DFT results

HfNi₂Si₂ in Fmmm
functional: DFT-HSE06
theoretical band gap Eg: 0.00 eV

CdGaBiTe in R3m
functional: DFT (LDA)
near-Fermi-level density of states (DOS, window half-width ≈ 0.2 eV): 0.046 states/eV per atom

alpha-PbO2-type GeO₂ in Pbcn, conduction electrons
functional: r²SCAN + spin-orbit coupling
absolute Seebeck coefficient S(T = 900 K) at doping level N = 1e+18 cm⁻³: -458 uV/K
absolute Seebeck coefficient S(T = 900 K) at doping level N = 1e+19 cm⁻³: -264 uV/K
absolute Seebeck coefficient S(T = 900 K) at doping level N = 1e+20 cm⁻³: -102 uV/K

Sn₃Sb₄ in R3̄m
functional: r²SCAN+rVV10
DOS(EF) (with SOC): 0.31 per eV per atom

CsMgMnBr₅ in C2/c
functional: r²SCAN+U+rVV10
energy above the convex hull: 84 meV atom⁻¹
mass density: 3.84 g/cm^3

Ca₂BiS in R3̄m
functional: r²SCAN+SOC
heat of formation: -1.62 eV/atom

MnPdO₄, N_{O} (next to 2 Mn and 1 Pd) in a sheet, sublattice concentration 1/24
functional: DFT-r2SCAN
remark: not the ground state; doubtful
total spin magnetic moment of the cell: 17 μB
maximum local spin moment: 2.718 μB

CaNiGaSi in R3m
functional: DFT-r2SCAN
real part of the relative permittivity at 633 nm: -2.4
imaginary part of the relative permittivity at 633 nm: 11

SbTaO₄ in I4₁/a
functional: DFT-PBEsol
average electron effective mass: 0.82 mₑ

Ba₃RhSe₅ in P2₁
functional: DFT-r2SCAN
theoretical band gap Eg: 0.00 eV

C₁₈H₁₄Br₄N₂O₆ in P1̄
functional: r²SCAN+rVV10
energy separation between the two highest valence bands: 0.02 eV

Y₃ScO₆ in Ia3̄, Ni_{Sc}, growth conditions most conducive to defect formation
functional: r²SCAN with HSE06 band edges
E_f(q = -3, EF = E_VBM): 13.33 eV

Ba12Sr6Ca in R-3
functional: DFT-r2SCAN
average Bader charge of Ba: 0.26 e
average Bader charge of Sr: -0.32 e
average Bader charge of Ca: -1.13 e

SrCaMgPAs in Cmc2₁, (100) plane strained biaxially by +1.2%
functional: PBEsol+D3(BJ)
theoretical band gap Eg: 1.23 eV

Ti₂V(PO₄)₃ in R3̄c
functional: r²SCAN+U
energy above the convex hull: 15 meV atom⁻¹
mass density: 3.23 g/cm^3

Ni₂PtAg₃Bi₆ in R3̄, (0001) plane strained biaxially by -0.5%
functional: DFT-r2SCAN
a-axis lattice constant: 7.504 Å
lattice parameter c: 17.09 Å
mass density: 11.29 g/cm^3
average nearest-neighbor distance ⟨dNN⟩: 2.766 Å
minimum first-shell coordination distance d_min of Pt: 2.840 Å
longest Pt–X distance (X = first-shell neighbor): 2.858 Å